First-principles data

A (110) slab of Mn$_{2}$FeGe$_{3}$ in Cmmm (terminated by half a plane of MnGe, with Ge beneath) was studied in r²SCAN, where its sphere-integrated magnetic moment of the topmost manganese atoms equals 3.46 μB. A (31$\bar{4}$2) slab of NiSc$_{7}$Br$_{12}$ in R$\bar{3}$ (Sc-terminated, with NiSc$_{5}$Br$_{12}$ beneath) was studied in r2SCAN+rVV10, where its sphere-integrated magnetic moment of the topmost scandium atoms equals 0.29 μB. The (100) surface of CH3CoNa3O7P2 in P21/m (ending in O (out of PO) over 2 H, C, P (out of PO) and Na) was studied in r2SCAN+rVV10, where its sphere-integrated magnetic moment of the topmost cobalt atoms equals 2.53 μB. Within r²SCAN, the (010) surface of Mn4GaAl in P-1 (ending in half a plane of Al over Mn) is found to have a sphere-integrated magnetic moment of the topmost manganese atoms of 4.10 μB.